Formula, Space group, Case, Method, Remark, Result
Ag9Au2Sn, P4/mmm, -, DFT (r2SCAN), -, N(EF) with SOC 0.28 per eV per atom
YLaLi2Te4, "P2/m, #10", -, r²SCAN+rVV10, -, cell volume per atom 29.9 Å^3/atom
C16H13FO2S, "P-1, #2", -, r²SCAN+rVV10, -, mean net atomic charge of C from Bader analysis 0.06 e; mean net atomic charge of H from Bader analysis 0.07 e; mean net atomic charge of O from Bader analysis -1.24 e; mean net atomic charge of S from Bader analysis 1.39 e; mean net atomic charge of F from Bader analysis -0.70 e
GaInAu2O4, "Pnnm, #58", -, DFT (r2SCAN), -, "lowest zone-center optical phonon frequency (negative if imaginary) 39.05 cm-1; Tr(κL)/3 at 300 K 13.32 W/m·K; κl,avg (300 K, no isotope scattering) 13.35 W/m·K"
marcasite LiO2, Pnnm, "(001) surface, ending in LiO2 over LiO2", DFT (r2SCAN), -, outward relaxation of surface O atoms relative to the slab center -0.03 angstrom; outward relaxation of surface Li atoms relative to the slab center -0.25 angstrom
Cs2Tl2PtO6, C2/m, -, DFT (r2SCAN), -, elastic constant C44 13.3 GPa; elastic constant C55 17.1 GPa; elastic constant C66 37.5 GPa; elastic constant C15 -4.2 GPa; elastic constant C25 -0.5 GPa; elastic constant C35 -4.8 GPa
CaCuCo2F8, Cmmm, -, r²SCAN+U, -, average QTAIM atomic volume of Ca 11.6 Å^3; average QTAIM atomic volume of Cu 8.9 Å^3; average QTAIM atomic volume of Co 9.5 Å^3; average QTAIM atomic volume of F 14.1 Å^3
InZn2Ba, "R3m, #160", -, DFT (r2SCAN), -, Vzz(Ba) -6.08 ×10²¹ V/m²; quadrupole asymmetry parameter for barium 0.00; absolute value of eQV_zz/h at the barium nucleus 34.7 MHz; highest NQR transition frequency for Ba 17.3 MHz; Vzz(In) -1.55 ×10²¹ V/m²; quadrupole asymmetry parameter for indium 0.00
HgMgS2, "C2/m, #12", -, DFT (r2SCAN), -, static relative permittivity 8.1
Sn2Ga3IrSc3, "P-62m, #189", -, DFT (r2SCAN), -, interband imaginary permittivity ε″ at 0.5 eV 14; interband imaginary permittivity ε″ at 0.75 eV 8.4; interband imaginary permittivity ε″ at 1 eV 12; interband imaginary permittivity ε″ at 1.25 eV 19; interband imaginary permittivity ε″ at 1.5 eV 19; interband imaginary permittivity ε″ at 2 eV 23
TiZr2N2, "C2/m, #12", "(001) surface plane, film 11.3 angstroms in thickness", r²SCAN+D3(BJ), -, workfunction 3.07 eV
barium silicide, -, "film, in (010) orientation,, approximately 8 Å thick", DFT (r2SCAN), -, E_vac − E_CBM 3.49 eV
In2CuAgS4, "I-42m, #121", "H interstitial defect, under the most favorable growth conditions for the defect", r²SCAN with HSE06 band edges, -, defect formation energy of the +1 charge state for EF at the valence band edge 0.66 eV; defect formation energy of the 0 charge state for EF at the valence band edge 1.72 eV; defect formation energy of the -1 charge state for EF at the valence band edge 3.10 eV
3R-copper(I) aluminate, -, "Cu-site Ti, site fraction 1/13", r²SCAN+D3(BJ), -, net spin magnetic moment per cell 3 Bohr magnetons; highest spin moment of any atom 1.212 Bohr magnetons
tetragonal SrTiO3, I4/mcm, electrons, r²SCAN with spin–orbit coupling, -, absolute Seebeck coefficient S(T = 300 K) at doping level N = 1e+18 cm⁻³ -612 uV/K; absolute Seebeck coefficient S(T = 300 K) at doping level N = 1e+19 cm⁻³ -414 uV/K; absolute Seebeck coefficient S(T = 300 K) at doping level N = 1e+20 cm⁻³ -227 uV/K; absolute Seebeck coefficient S(T = 300 K) at doping level N = 1e+21 cm⁻³ -83 uV/K
tristrontium diantimonide, "P-3m1, #164", -, r²SCAN+rVV10, -, elastic constant C11 59.1 GPa; elastic constant C12 26.6 GPa; elastic constant C13 24.8 GPa; elastic constant C33 33.1 GPa; elastic constant C44 22.9 GPa; elastic constant C14 -5.0 GPa
eta-Mn3N2, I4/mmm, -0.8% uniaxial strain along [001], DFT (PBEsol), -, cell volume per atom 9.1 Å^3/atom
Ga2Se2S, "Imm2, #44", -, r²SCAN+rVV10, -, elastic constant C11 101 GPa; elastic constant C12 5.9 GPa; elastic constant C13 22.1 GPa; elastic constant C22 94.9 GPa; elastic constant C23 24.2 GPa; elastic constant C33 49.5 GPa
Ga3V12Ge, "Pmmm, #47", (103) surface plane, DFT (r2SCAN), -, surface energy γ 2.34 J m⁻²
AlGaN2, "Pmc21, #26", -, an optimally tuned hybrid (PBE-based), -, tuned short-range Fock exchange fraction α 26.3 %; spatial spread of the Wannier orbital on which the hybrid functional is tuned 1.38 Å²
ZnBePo2, "I-42d, #122", -, DFT (r2SCAN), -, calculated smallest valence-to-conduction band separation at the same k-point 1.10 eV
RuCu2Sr3O9, "P-3m1, #164", -, DFT (r2SCAN), -, volume scaling exponent of the magnetic moment -0.34; bulk modulus of elasticity 155 GPa
MnBi3Tl4S8, "R-3m, #166", -, r²SCAN+rVV10, -, N(EF) with SOC 0.30 per eV per atom
GaNi4Sc, "F-43m, #216", "Ni-site Co, site fraction 1/16", WC, -, average DOS within approximately ±0.4 eV of the Fermi level 0.809 states/eV per atom
praseodymium pyrosilicate, "P21/c, #14", (10-3) surface plane, DFT (r2SCAN), perhaps lowered by a distortion, surface energy γ 1.07 J m⁻²
MnWHf, "Imma, #74", -, DFT (r2SCAN), -, ρλ figure of merit along the worst transport axis 61.8 ×10⁻¹⁶ Ω m²
CuMgP, "Pnma, #62", -, HSE06 with spin–orbit coupling, -, intrinsic Seebeck coefficient along the c axis at 300 K -678 uV/K; intrinsic Seebeck coefficient along the c axis at 600 K -336 uV/K; intrinsic Seebeck coefficient along the c axis at 900 K -217 uV/K
alpha-Ga2O3, R-3c, N on O's site, r²SCAN with HSE06 band edges, -, emission FWHM at 300 K for hole capture in charge state -1 0.63 eV
CaCu3S3, R-3, -, DFT (r2SCAN), -, average QTAIM atomic volume of Ca 12.9 Å^3; average QTAIM atomic volume of Cu 12.8 Å^3; average QTAIM atomic volume of S 24.5 Å^3
HgMgSe2, "P3m1, #156", Hg self-interstitial, r²SCAN+rVV10 with HSE06 band edges, further charges may be stable, "E_ZPL (hole capture, initial charge 0) 0.74 eV; E_rel (h⁺ capture at q = 0) 0.36 eV; average vibrational quantum for hole capture by a center of charge 0 20 meV; lower bound on the HR factor for hole capture at charge 0 17.8; classical hole capture barrier (q = 0) 0.10 eV; emission maximum assuming radiative hole capture by a center of charge 0 0.38 eV"
Sr2InTaO6, C2/m, "N on O's site, site 8j at 0.04 0.26 0.3", r²SCAN with HSE06 band edges, further charges may be stable, charge-state transition level (+3/+2) referenced to the VBM 0.96 eV; charge-state transition level (+3/+2) under the CBM 4.76 eV; charge-state transition level (+2/0) referenced to the VBM 1.69 eV; charge-state transition level (+2/0) under the CBM 4.03 eV; charge-state transition level (0/-1) referenced to the VBM 2.03 eV; charge-state transition level (0/-1) under the CBM 3.69 eV
francisite-type ErCu3O8Se2Cl, -, at T = 300 K, DFT (r2SCAN), -, phonon thermal conductivity (κph) 1.4 W/m·K; monoisotopic lattice thermal conductivity 1.4 W/m·K; lattice thermal conductivity at a grain size of 100 nm 1.3 W/m·K; lattice thermal diffusivity αL 0.59 mm²/s; volumetric heat capacity at constant volume 2.38 MJ/(m³ K); heat-capacity-weighted anharmonic linewidth (% of frequency) 6.3